α-Cr<sub>2</sub>Zr | BLYP | magnetic moment 0.00 μB per atom
tetragonal AlGa<sub>2</sub>InSb<sub>4</sub> [P-42m], biaxially strained by +1% in the (001) plane | r2SCAN+rVV10 | volume 30.5 Å³ per atom
orthorhombic Cu<sub>5</sub>Pd<sub>6</sub>Cr [Cmmm] | r2SCAN | states at the Fermi level 0.44 per eV per atom
orthorhombic CrCaBa<sub>2</sub>N<sub>4</sub> [Pmmn] | HSE06 | calculated band gap 1.80 eV